- PtPd3Au2 in P4/mmm: GGA-PBEsol unit cell volume (Z = 1) 92.33 Å³
- LuCo4Sn2 intermetallic in #136: GGA-PBE volume of the conventional unit cell 227.5 Å³, number of atoms in the cell 14
- lithium magnesium platinum antimonide LiMgPtSb in #216: r²SCAN volume of the conventional unit cell (16 atoms) 272.2 Å³
- potassium bismuth ruthenium oxide KBiRu2O6 in #123: GGA-PBE volume of the conventional unit cell 124.6 Å³, number of atoms in the cell 10
- Ti2Nb2B3 in R-3m: GGA-PBEsol unit cell volume (hexagonal axes, Z = 3) 266.8 Å³, volume per atom 12.71 Å³
- Pd3Pb in Pm-3m: r2SCAN+rVV10 unit cell volume 66.40 Å³, number of formula units Z 1
- indium tantalum oxide InTaO4 in #65: HSE06 unit cell volume (Z = 2) 148.0 Å³
- HfTi3Ni2 intermetallic in #63: r²SCAN unit cell volume (24 atoms) 372.0 Å³
- rock-salt ZrC in Fm-3m: MACE-MPA-0 (machine-learned potential) conventional cell volume (Z = 4) 105.8 Å³
- niobium molybdenum nitride NbMoN in #31: LDA unit cell volume 74.29 Å³, number of formula units Z 2
- antiperovskite InCe3N: HSE06 (remark: doubtful) conventional cell volume 129.4 Å³, number of formula units Z 1
- Ge2ON2 in C2/m: r2SCANh conventional cell volume 202.8 Å³, number of formula units Z 4
- TaTi2Ru3 intermetallic in #123: PET-MAD-S 1.6 (machine-learned potential) unit-cell volume (6 atoms) 90.23 Å³
- GdKTe2O8 in #63: r²SCAN conventional cell volume (Z = 4) 645.1 Å³
- LuPdAl in P-62m: MACE-MPA-0 (machine-learned potential) (remark: doubtful: it relaxed to a cell whose proportions differ from the given one's by over 8%) unit cell volume 174.3 Å³, number of formula units Z 3
- LiTl2NpCl6 in P21/c: r2SCAN+U volume of the unit cell (Z = 2) 564.4 Å³
- Zr2NbAu intermetallic in #123: r²SCAN cell volume 79.87 Å³, number of formula units Z 1, volume per atom 19.97 Å³
- neptunium hafnium nitride NpHfN2 in #166: r²SCAN unit-cell volume (hexagonal axes) 158.5 Å³, number of formula units Z 3
- Mg2Zn2S3Se in P3m1: BLYP unit-cell volume 187.3 Å³, number of formula units Z 1
- LaAgMg4In intermetallic in #123: r²SCAN volume of the conventional unit cell 174.3 Å³, number of atoms in the cell 7, volume per atom 24.90 Å³
- strontium calcium platinum oxide SrCaPt3O8 in #160: GGA-PBE volume of the conventional unit cell (hexagonal axes) 550.5 Å³, number of formula units Z 3
- zinc tin selenide ZnSnSe2 in #31: r2SCAN+rVV10 cell volume V 1993 Å³, number of atoms in the cell 80
- AgSr2BiS4 in Cmmm: r²SCAN unit cell volume 403.8 Å³, number of formula units Z 2
- NaSnOF3 in P21/c: HSE06 unit cell volume (24 atoms) 333.6 Å³, volume per atom 13.90 Å³
- GeSb2S4 in #160: optB88-vdW unit cell volume (hexagonal axes, Z = 3) 509.5 Å³
- sodium beryllium phosphide NaBe4P3 in #164: r²SCAN unit-cell volume (8 atoms) 116.6 Å³
- lithium thallium fluoride Li3TlF6 in #33: r2SCAN+rVV10 unit-cell volume 433.2 Å³, number of atoms in the cell 40, volume per atom 10.83 Å³
- tin aluminum tantalum oxide Sn2AlTaO6 in #123: GGA-PBEsol unit cell volume 119.7 Å³, number of atoms in the cell 10
- thorium tungsten boride ThWB4 in #65: r²SCAN volume of the conventional unit cell (24 atoms) 272.9 Å³
- cadmium tin sulfide CdSn3S4 in #123: r²SCAN volume of the unit cell 188.4 Å³, number of formula units Z 1
- copper indium telluride CuInTe2 in #160: GGA-PBEsol unit cell volume (hexagonal axes) 353.3 Å³, number of atoms in the cell 12, volume per atom 29.44 Å³
- P4O9 in R3m: r2SCAN+D4 volume of the conventional unit cell (hexagonal axes) 942.2 Å³, number of atoms in the cell 39